Calculated properties

crystal & symmetry & method & remark & result \\
\hline
CrAg$_3$O$_4$Cl & P4/nmm, no. 129 & r²SCAN & has imaginary modes & most imaginary phonon frequency -51 cm-1; highest phonon frequency 917 cm-1; highest longitudinal phonon frequency at gamma 917 cm-1 \\
IrYO$_5$ & C2/c, no. 15 & r²SCAN & has imaginary modes & most imaginary phonon frequency -59 cm-1 \\
ScBiS$_2$ & R$\bar{3}$m, no. 166 & r²SCAN & has imaginary modes & most imaginary phonon frequency -53 cm-1; highest phonon frequency 376 cm-1 \\
Sn$_5$Bi$_2$S$_8$ & P$\bar{3}$m1, no. 164 & r2SCAN+rVV10 & has imaginary modes & most imaginary phonon frequency -81 cm-1 \\
elemental selenium & P3$_2$21, no. 154 & r2SCAN+rVV10 & has imaginary modes & most imaginary phonon frequency -13 cm-1; highest phonon frequency 276 cm-1 \\
MoTaTiO$_6$ & P$\bar{3}$1c, no. 163 & r2SCAN+U & has imaginary modes & most imaginary phonon frequency -27 cm-1; highest phonon frequency 764 cm-1 \\
Sn$_2$CaS$_4$ & Pnma, no. 62 & r2SCAN+rVV10 & has imaginary modes & most imaginary phonon frequency -16 cm-1; highest phonon frequency 387 cm-1; highest longitudinal phonon frequency at gamma 387 cm-1 \\
VNbO$_5$ & Pnma, no. 62 & r²SCAN & has imaginary modes & most imaginary phonon frequency -38 cm-1; highest phonon frequency 1049 cm-1; highest longitudinal phonon frequency at gamma 1049 cm-1 \\
RbSb$_4$F$_{13}$ & I4/m, no. 87 & r2SCAN+rVV10 & has imaginary modes & most imaginary phonon frequency -122 cm-1; highest phonon frequency 612 cm-1 \\